r2SCAN meta-GGA run on CoNiAgIr (space group Pmm2), +0.5% uniaxial strain along [010] (remark: without LO-TO splitting) finished: highest optical phonon frequency at Γ = 241 cm-1
DFT (PBEsol) run on PbHgZn2S4 (space group R3m), at the lattice parameters of CdHgZn2S4 (remark: without LO-TO splitting) finished: highest optical phonon frequency at Γ = 365 cm-1
DFT (PBEsol) run on Zr3N2 (space group R3m) (remark: without LO-TO splitting) finished: highest optical phonon frequency at Γ = 519 cm-1
PET-OMat-S (machine-learned potential) run on In2AlAs2Bi (space group Cm) (remark: without LO-TO splitting) finished: highest optical phonon frequency at Γ = 323 cm-1
vdW-DF2 run on CrIrS (space group Cmcm) (remark: without LO-TO splitting) finished: highest optical phonon frequency at Γ = 328 cm-1
r2SCAN+rVV10 run on stibioclaudetite (SbAsO3) (space group P2_1/c) (remark: without LO-TO splitting) finished: highest optical phonon frequency at Γ = 807 cm-1
HSE06 hybrid DFT run on NiAs-type SnCu (space group P63/mmc) (remark: without LO-TO splitting) finished: highest optical phonon frequency at Γ = 226 cm-1
r2SCAN meta-GGA run on K2CaV2O7 (space group P-1) (remark: without LO-TO splitting) finished: highest optical phonon frequency at Γ = 955 cm-1
Stillinger-Weber (force field) run on Cd2ZnSSe2 (space group P3m1) (remark: without LO-TO splitting) finished: highest optical phonon frequency at Γ = 419 cm-1
r2SCAN meta-GGA run on In5Al2As4P3 (space group R3m), +4.5% shear strain between [1-100] and [0001] (remark: without LO-TO splitting) finished: highest optical phonon frequency at Γ = 434 cm-1
rVV10 run on As4Se3 (tetraarsenic triselenide) (space group R-3m), pressure: 1.5 GPa (remark: without LO-TO splitting) finished: highest optical phonon frequency at Γ = 256 cm-1
r2SCAN meta-GGA run on Ca2ZrSi4O12 (space group P21/m) (remark: without LO-TO splitting) finished: highest optical phonon frequency at Γ = 1136 cm-1
HSE06 hybrid DFT run on HfZr4 (space group Immm), +2% biaxial strain in the (010) plane, other dimensions held (remark: without LO-TO splitting) finished: highest optical phonon frequency at Γ = 175 cm-1
optB88-vdW run on half-Heusler HfPtGe (space group F-43m), +3.6% uniaxial strain along [001] (remark: without LO-TO splitting) finished: highest optical phonon frequency at Γ = 181 cm-1
DFT (PBEsol) run on NbCo2Pb (space group Fm-3m) (remark: without LO-TO splitting) finished: highest optical phonon frequency at Γ = 173 cm-1
SevenNet-l3i5 (machine-learned potential) run on ZrNi2Cu (space group I-4m2) (remark: without LO-TO splitting) finished: highest optical phonon frequency at Γ = 248 cm-1
DFT (PBEsol) run on LaPdCuCd (space group R3m) (remark: without LO-TO splitting) finished: highest optical phonon frequency at Γ = 177 cm-1
r2SCAN meta-GGA run on ordered Mg0.8Zn0.2S (space group R-3m) (remark: without LO-TO splitting) finished: highest optical phonon frequency at Γ = 401 cm-1
DFT (PBEsol) run on ordered CsPbICl1.5Br0.5 (space group Amm2), shear strain of +5.4% between the [100] and [001] directions (remark: without LO-TO splitting) finished: highest optical phonon frequency at Γ = 218 cm-1
DFT (PBEsol) run on TaCu3 (space group Fm-3m) (remark: without LO-TO splitting) finished: highest optical phonon frequency at Γ = 223 cm-1
r2SCAN+rVV10 run on InSbTe3 (space group R3m) (remark: without LO-TO splitting) finished: highest optical phonon frequency at Γ = 169 cm-1
optB88-vdW run on IrGa2 (space group Fm-3m) (remark: without LO-TO splitting) finished: highest optical phonon frequency at Γ = 168 cm-1
SevenNet-l3i5 (machine-learned potential) run on CuGaAl2 (space group Cmcm) (remark: without LO-TO splitting) finished: highest optical phonon frequency at Γ = 291 cm-1
r2SCAN meta-GGA run on Ag6S2Se (space group I4/mmm) (remark: without LO-TO splitting) finished: highest optical phonon frequency at Γ = 224 cm-1